Simulation summary

| crystal | symmetry | case | theory | remark | result | experiment |
|---|---|---|---|---|---|---|
| La2(CN2)NI | Cmmm | - | r2SCAN meta-GGA | - | mean Bader charge (La) 1.95 e; mean Bader charge (C) 1.74 e; mean Bader charge (N) -1.65 e; mean Bader charge (I) -0.69 e | - |
| La2MgH8 | Immm | - | r2SCAN meta-GGA | - | field gradient Vzz (La) -4.61 ×10²¹ V/m²; field gradient's asymmetry (La) 0.89; quadrupole coupling size (La) 22.9 MHz; highest NQR line (La) 4.49 MHz; field gradient Vzz (Mg) 2.10 ×10²¹ V/m²; field gradient's asymmetry (Mg) 0.25 | - |
| BaAuZn2Ga | I4mm | - | DFT (PBEsol) | - | bulk modulus 63 GPa | - |
| (H6IO6)(HSO4) | P-1 | - | r2SCAN+rVV10 | - | field gradient Vzz (S) 4.52 ×10²¹ V/m²; field gradient's asymmetry (S) 0.57; quadrupole coupling size (S) 7.58 MHz; highest NQR line (S) 3.99 MHz | - |
| TiNbAl | P63/mmc | +1.2% shear strain between [11-20] and [1-100] | r2SCAN meta-GGA | without LO-TO splitting | top optical phonon 363 cm-1 | - |
| Co3Si | I-4 | - | PBEsol+DMFT at 600 K with a fixed double counting, paramagnetic | - | paramagnet's gap by DMFT 0.0 eV; mass enhancement by DMFT 1.91; electronic heat capacity coefficient γ by DMFT, per formula unit 49.3 mJ/(mol K²); largest instantaneous local moment along one axis by DMFT 1.55 μB; paramagnet's largest lasting local moment along one axis by DMFT 0.70 μB | Co3Si (phase not stated): band gap = 0 eV (metallic, no gap) |
| InSbO3 | R3m | - | DFT-LDA | - | theoretical band gap 2.57 eV | - |
| PbP6N12H4 | Fmm2 | - | r2SCAN shifted to the HSE06 gap+SOC | - | refractive index at long wavelengths 2.01; electronic permittivity 4.02; refractive index at 589 nm 2.05; birefringence at long wavelengths 0.018; birefringence at 589 nm 0.022; Abbe number 33 | - |
| NbFe4B2 | Cmmm | - | r2SCAN meta-GGA | - | states at the Fermi level per eV per atom of its element (Nb 4d) 0.49; states at the Fermi level per eV per atom of its element (Fe 3d) 0.39; states at the Fermi level per eV per atom of its element (B 2p) 0.12 | - |
| AgPtF6(01-1) surface | P-1 | F-terminated, with F and 2 F beneath | r2SCAN meta-GGA | - | moment within spheres of topmost atoms (Ag) 0.39 μB | - |
| SrAgScS3 | P21/m | - | r2SCAN meta-GGA | - | rms displacement along one axis at 0 K (Ag) 0.050 Å; rms displacement along one axis at 0 K (Sr) 0.046 Å; rms displacement along one axis at 0 K (Sc) 0.048 Å; rms displacement along one axis at 0 K (S) 0.053 Å | - |
| amorphous Hf2Si2O5N2 | - | Cl on O's site | HSE06 hybrid DFT | this method failed its lab check in oxides; a learned potential made the glass; the carrier often lies away from the defect | standard deviation over sites of the transition level above valence band (+1/0) 0.38 eV; standard deviation over sites of the transition level above valence band (0/-1) 0.58 eV; standard deviation over sites of the transition level above valence band (+1/-1) 0.36 eV | - |
| ThSe2 | Pnma | electrons | r2SCAN+SOC | The undoped crystal's own electrons and holes change the coefficient by 10 μV/K or more up to 10¹⁸ per cm³ at 900 K, and the second set's often at heavier doping and lower temperature too. Those values hang on the gap, and on giving electrons and holes the same relaxation time. r2SCAN usually makes a gap too narrow. HSE06 gives these bands a gap of 1.03 eV | Seebeck coefficient at 600 K (doping 1e+18 per cm³) -546 μV/K; Seebeck coefficient at 600 K (doping 1e+19 per cm³) -350 μV/K; Seebeck coefficient at 600 K (doping 1e+20 per cm³) -163 μV/K; Seebeck coefficient at 600 K (doping 1e+21 per cm³) -38 μV/K | - |
| MgAu4CuAl2(10-10) surface | R-3m | 5.1 Å film | HSE12 | - | theoretical band gap 0.00 eV | - |
| La3MnGaS7 | P63 | at 600 K | r2SCAN meta-GGA | - | median free path (heat carriers) 29 nm; median speed (heat carriers) 2.4 km/s; median lifetime (heat carriers) 7.6 ps | - |
| PdZn15 | P-6m2 | - | r2SCAN meta-GGA | - | states at the Fermi level per eV per atom of its element (Pd 4d) 0.076; states at the Fermi level per eV per atom of its element (Zn 3d) 0.004 | - |
| Nb2Mn3Si | P63/mmc | - | r2SCAN meta-GGA | - | reflectance (450 nm) 57 %; reflectance (550 nm) 57 %; reflectance (633 nm) 62 %; reflectance (650 nm) 61 % | - |
| 1T-CoSe2 | - | - | r2SCAN+rVV10 | - | mean Bader basin volume (Co) 10.1 Å³; mean Bader basin volume (Se) 21.6 Å³ | - |
| AgGe2As3 | Cc | free carriers (electrons) | HSE06+SOC | - | highest power factor over relaxation time (300 K) 5.5 ×10¹⁰ W/(m K² s); highest power factor over relaxation time (600 K) 18 ×10¹⁰ W/(m K² s); highest power factor over relaxation time (900 K) 33 ×10¹⁰ W/(m K² s) | - |
| Tl3CrSn2Se6 | C2/m | - | r2SCAN+rVV10 | - | sizes of spin moments (with spin-orbit coupling, Cr) 2.78 μB; net spin moment (with spin-orbit coupling) 2.17 μB per formula unit | - |
| BaRh2Si9 | C2/c | carbon replacing silicon, site 4e at 0 0.75 0.25, in the growth that favours it most | r2SCAN with HSE06 band edges | - | formation energy with Fermi level at valence band top (charge 0) 2.08 eV | - |
| Y3AgGa3 | C2/m | - | r2SCAN meta-GGA | - | energy of formation -0.66 eV/atom | - |
| YAuO2 | P63/mmc | - | r2SCAN meta-GGA | - | electron mass (in the ab plane) 0.40 m_e; electron mass (along c) 0.87 m_e | - |
| CaTaVIr2 | I-4m2 | - | r2SCAN meta-GGA | - | resistivity times mean free path along worst axis 18.9 ×10⁻¹⁶ Ω m² | - |